Simulation summary

1. C4H6ClCuN10 [P2/c], (010) face, Cl-terminated, with a half-occupied layer of H and 2 C beneath, from the bulk band edges: HSE06 surface electron affinity 5.33 eV
2. YNbRh2Sb2 [Pmn21]: r2SCAN average ħω_LO 27 meV
3. Cd2Sn4Se3Te3 [P2/m], at 2 gigapascals: r2SCAN volume 27.4 Å³ per atom
4. Ra2MnPuO6 [Fmmm]: r2SCAN+U shifted to the HSE06 gap refractive index na at 589 nm 2.26, refractive index nb at 589 nm 2.18, index of refraction for c-polarized light (589 nm) 2.32
5. Zn3CdMg2Sr3Sb6 [P3m1]: r2SCAN with the gap of HSE06, with independent particles film extinction coefficient at 365 nm 2.43, Re(ñ) of the film at 365 nm 4.08
6. Ba2Pb2As2O [I4/mmm]: SOGGA E_form -0.92 eV per atom
7. Ni6CoFe3 [P21/m], (010) face, 4.0 Å thick layer: PBEsol E_surf 2.37 J/m^2
8. CdAgLaSb2 [P3m1], at 1 gigapascals: PET-OMat-S+D3(BJ) (machine-learned potential) lowest zone-centre optic mode frequency (negative when imaginary) 45.01 cm-1
9. BiHg15O16 [Cm]: r2SCAN+D3(BJ) unit-cell edge length a 13.55 Å, b lattice parameter 10.87 Å, c-axis lattice parameter 9.487 Å
10. Y6Si2Bi [Immm]: r2SCAN volume 26.8 Å³ per atom
11. C16H17ClN2O4 [P-1]: r2SCAN+rVV10 energy above the convex hull 238 meV per atom, atomization energy per atom 4.88 eV per atom, mass per unit volume 1.49 g/cm³
12. NaBrO3 (sodium bromate) [P213]: r2SCAN orientation-averaged shear modulus G 19.3 GPa, isotropic Young's modulus 48.5 GPa, C11 63.9 GPa, C12 18.2 GPa, C13 18.2 GPa, C33 63.9 GPa; vs experiment: shear modulus 16.68 GPa (cubic, single crystal, 298 K, Hill average of single-crystal constants, adiabatic, ultrasonic pulse), C11 55.7 GPa (single crystal, 298 K, ultrasonic), C12 17 GPa (single crystal, 298 K, ultrasonic)